Compound; Symmetry; Functional; Result
GaAl3P2Sb2; P-4m2; rev-vdW-DF2; "volume of the conventional unit cell 200.4 Å³; number of formula units Z 1"
Y2SiI2; P-3m1; r²SCAN+rVV10; "unit-cell volume (5 atoms) 162.2 Å³; volume per atom 32.44 Å³"
AlSi3As; Cc; r²SCAN+rVV10; "unit cell volume 430.8 Å³; number of atoms in the cell 20"
Hf2ZrNbO8; Cmmm; DFT-r2SCAN; "volume of the unit cell 297.7 Å³; number of atoms in the cell 24"
MgZn2O3; Immm; DFT-PBEsol; "cell volume V 115.2 Å³; number of formula units Z 2; volume per atom 9.598 Å³"
Mg3GeN; Pm-3m; DFT-PBEsol; unit cell volume (Z = 1) 76.25 Å³
orthorhombic Ag3Sn; -; PET-OMat-S (machine-learned potential); "cell volume V 155.7 Å³; number of atoms in the cell 8"
Ba2Pd4Sn3Bi; P-4m2; DFT-r2SCAN; "unit-cell volume 250.7 Å³; number of formula units Z 1"
CeRhSi2; Cmcm; DFT-r2SCAN; volume of the unit cell (16 atoms) 296.5 Å³
Mo2Mn2VCo; C2/m; DFT-PBEsol; "unit-cell volume 147.4 Å³; number of formula units Z 2"
Na2BaSiTe4; I-42m; r²SCAN+rVV10; "unit cell volume (16 atoms) 510.7 Å³; volume per atom 31.92 Å³"
LaCuNb2O7Br; P4/mmm; DFT-PBEsol; "cell volume V (Z = 1) 174.7 Å³; volume per atom 14.55 Å³"